crystal & symmetry & system & theory & remark & result \\
\hline
hexagonal potassium niobium sulfide (KNbS2) & #194 & P-for-S substitution, at the chemical potential limit most favorable to the defect & r2SCAN with HSE06 band edges & - & formation energy with the Fermi level at midgap 1.27 eV \\
monoclinic sodium osmium oxide (Na5OsO6) & #12 & - & r²SCAN & - & rms atomic displacement of sodium per Cartesian direction at 298 K 0.117 Å; rms atomic displacement of osmium per Cartesian direction at 298 K 0.064 Å; rms atomic displacement of oxygen per Cartesian direction at 298 K 0.084 Å \\
orthorhombic lanthanum copper scandium selenide (La2CuScSe5) & #36 & - & r²SCAN & - & Sc quadrupolar coupling constant CQ (absolute value) 12.3 MHz; frequency of the uppermost Sc NQR line 2.58 MHz \\
tetragonal intermetallic Lu2ZrIn & #123 & constrained to the Sc2ZrIn lattice & HISS & - & lowest zone-centre optic mode frequency (negative when imaginary) 95.60 1/cm \\
amorphous Al51Mg29Y20 oxynitride with 23% N & - & - & r2SCAN+rVV10 & a learned potential made the glass & glass-limit thermal conductivity at 300 K from Cahill's formula 1.2 W m-1 K-1; high-temperature limit of the Cahill-Pohl minimum thermal conductivity 1.5 W m-1 K-1; longitudinal acoustic velocity 7.11 km s⁻¹; S-wave velocity 3.84 km s⁻¹ \\
Cs4AuI2Br & P2/m & - & r2SCAN+rVV10 & - & Cs 5p electron count per atom (filled states) 6.0; VBM-referenced center of mass of the occupied Cs 5p partial DOS -7.30 eV; Au 5d electron count per atom (filled states) 10; VBM-referenced center of mass of the occupied Au 5d partial DOS -1.06 eV; I 5p electron count per atom (filled states) 5.7; VBM-referenced center of mass of the occupied I 5p partial DOS -0.79 eV \\
triclinic Al4 Mg2 O18 Si5 & #1 & - & r2SCAN shifted to the HSE06 gap & - & refractive index (589 nm, nearly ⊥ bc plane) 1.51; n (λ = 589 nm, E at 10° to b) 1.52; refractive index (589 nm, nearly ⊥ ab plane) 1.52 \\
hexagonal ordered Mg2RhGa0.5Al0.5 & #187 & - & r²SCAN & - & bulk modulus B0 88 GPa \\
orthorhombic intermetallic ScZr3Rh4 & #47 & - & r²SCAN & - & Sc 3d projected DOS at the Fermi level (states/eV per Sc atom) 0.41; Zr 4d projected DOS at the Fermi level (states/eV per Zr atom) 0.86; Rh 4d projected DOS at the Fermi level (states/eV per Rh atom) 0.61 \\
orthorhombic intermetallic HfV4Mo & #65 & constrained to the TiV4Mo lattice & HISS & - & calculated band gap Eg 0.0 eV \\
Mg4GaGe3 & Pmm2 & - & r²SCAN & - & mean imaginary dielectric constant ε₂ due to interband transitions at wavelengths of 800 to 2500 nm 17 \\
orthorhombic intermetallic La2MgRh2 & #71 & - & r²SCAN & - & mean imaginary dielectric constant ε₂ due to interband transitions at wavelengths of 800 to 2500 nm 27 \\
monoclinic silver lead bromide (AgPb2Br5) & #15 & - & r2SCAN+rVV10 shifted to the HSE06 gap & - & index of refraction along b at a wavelength of 589 nm 2.40; 589 nm refractive index along an indicatrix axis inclined at 33° to a 2.44; n(589 nm) at 26° from c 2.49 \\
orthorhombic cesium silver palladium oxide (Cs2AgPdO4) & #38 & - & r²SCAN & - & calculated direct band gap 0.33 eV \\
trigonal strontium iron titanium oxide (Sr3Fe2TiO9) & #164 & - & r2SCAN+U & - & absorption cross section per particle volume (C_abs/V) for a small sphere immersed in water, 400 to 700 nm 11 μm²/μm³; absorption cross section per particle volume (C_abs/V) for a small sphere immersed in water, 700 to 1350 nm 12 μm²/μm³ \\
tetragonal ordered CdSn0.5Si0.5As2 & #121 & - & GGA-PBEsol & - & mean density of states in a window of roughly ±0.2 eV centred on EF 0.106 states/eV per atom; Hill shear modulus 24.67 GPa; VRH-averaged elastic modulus E 65.06 GPa; second-order elastic constant C11 78.50 GPa; second-order elastic constant C12 48.65 GPa; second-order elastic constant C13 48.96 GPa \\
yavapaiite-type BaGe(PO4)2 & - & As-for-Ge substitution, at the chemical potential limit most favorable to the defect & r2SCAN with HSE06 band edges & - & formation energy E_f of the defect with charge +1 for a Fermi level at the top of the valence band -2.52 eV; formation energy E_f of the defect with charge 0 for a Fermi level at the top of the valence band 1.18 eV; formation energy E_f of the defect with charge -1 for a Fermi level at the top of the valence band 4.47 eV \\
rhombohedral hafnium vanadium molybdenum oxide (HfV2MoO6) & #146 & - & HSE & - & magnitude of the largest V magnetic moment within atomic spheres 2.11 μB; magnitude of the largest Mo magnetic moment within atomic spheres 1.67 μB \\
monoclinic C17H19NO2 & #4 & - & r2SCAN+rVV10 & - & Vzz at the N nucleus -5.85 ×10²¹ V/m²; nitrogen electric field gradient (EFG) asymmetry parameter 0.29; N quadrupolar coupling constant CQ (absolute value) 2.89 MHz; frequency of the uppermost N NQR line 2.38 MHz \\
chalcopyrite MgSiN2 (101) surface & #122 & - & r²SCAN & - & surface energy σ 2.7 J m-2 \\
monoclinic Br6 Ca3 Cd1 Cl2 & #12 & - & r2SCAN+rVV10 shifted to the HSE06 gap & - & n(589 nm) at 32° from c 1.83; index of refraction along b at a wavelength of 589 nm 1.85; 589 nm refractive index along an indicatrix axis inclined at 28° to a 1.86 \\
SiSe2(110) [Ibam]/TaBO4(110) [I4_1/amd] & - & - & r2SCAN+rVV10 with HSE06 band edges & - & valence-band offset (SiSe2 minus TaBO4) 3.21 eV; conduction-band offset (SiSe2 minus TaBO4) 0.575 eV \\
LaIrZnAl & R3m & - & r²SCAN & - & La 5d electron count per atom (filled states) 2.2; occupied La 5d band center relative to the Fermi level -2.34 eV; La 4f electron count per atom (filled states) 0.2; occupied La 4f band center relative to the Fermi level -1.70 eV; Ir 5d electron count per atom (filled states) 8.3; occupied Ir 5d band center relative to the Fermi level -2.68 eV \\
Li2SiSeS2 & Cmc21 & - & r2SCAN shifted to the HSE06 gap & - & refractive index at 589 nm for light polarized along a 2.15; index of refraction along b at a wavelength of 589 nm 2.16; nc(589 nm) 2.24 \\